When RbLiCaTe2 [I-4m2, no. 119] is calculated with r2SCAN, the magnetization M is 0.00 μB/atom. In experiments on InP3O9 (phase not stated), the band gap is 5.6 eV. We ran PBE on InP3O9 (indium metaphosphate) [Cc, no. 9] and found that its theoretical band gap is 4.37 eV. We ran HSE06+D3 on Mg(HSO4)2 (magnesium hydrogen sulfate) [C2/c, no. 15] and found that its magnetization M is 0.00 μB/atom. We ran PBE+D3(BJ) on a 2D form of AlScO3 [P3m1, no. 156] (1 layer) and found that its cleavage energy Ecl is 0.96 J m⁻². When Ni2Fe(CN)6 [P-31m, no. 162] is calculated with r2SCAN+rVV10, the magnetization M is 0.27 μB/atom. We ran r2SCAN on Pd2CdZn [I4/mmm, no. 139] and found that its magnetization M is 0.00 μB/atom. We ran GLLB-SC on antifluorite sodium telluride (-0.8% biaxial strain in the (001) plane) and found that its theoretical band gap is 4.56 eV. When MgBe2N2 [P-3m1] (+1% uniaxial strain along [0001], other dimensions held) is calculated with PBEsol, the average nearest-neighbor distance is 1.859 Å, the minimum distance from Be to its nearest neighbors is 1.770 Å and the longest center-to-vertex distance in the Be coordination polyhedron is 1.807 Å.